## tetragonal Zn$_{3}$BeSe$_{4}$ [#121], hydrogen interstitial
DD-RSH-CAM results
(-/+) level relative to the valence band maximum: 1.92 eV
(-/+) level's depth below the conduction band minimum: 1.68 eV

## monoclinic InAsSe$_{3}$ [#12], selenium-on-indium antisite defect
r2SCAN+rVV10 with HSE06 band edges results
(-/0) level relative to the valence band maximum: 0.35 eV
(-/0) level's depth below the conduction band minimum: 0.53 eV

## MgCuP [Pnma], interstitial Cu
r2SCAN with HSE06 band edges results
(0/+) level relative to the valence band maximum: 0.48 eV
(0/+) level's depth below the conduction band minimum: 0.01 eV

## tetragonal MgBeSn$_{2}$P$_{4}$ [#82], substitutional aluminum on the magnesium site
HSE06 results
(0/+) level relative to the valence band maximum: 1.85 eV
(0/+) level's depth below the conduction band minimum: 0.03 eV